According to r2SCAN, Pd3BaF9 in #20 has an energy above hull of 85 meV/atom, a cohesive energy of 3.73 eV/atom and a density of 5.04 g/cm³. According to r2SCAN, FrRb3Au4 in R-3m has an energy above hull of 28 meV/atom, a density of 7.28 g/cm³ and a formation energy with spin-orbit coupling of -0.239 eV/atom.